Calculated properties

hafnon (HfSiO4), point defect Va_O by the study of a defect in DD-RSH-CAM (with r2SCAN+rVV10's lattice and size correction) → DD-RSH-CAM donor ionisation energy E_CBM − ED of the anion vacancy 4.71 eV, EA − E_VBM of the defect (DD-RSH-CAM) 7.44 eV, distance of the deepest charge transition level from the closer band edge, calculated with DD-RSH-CAM 4.23 eV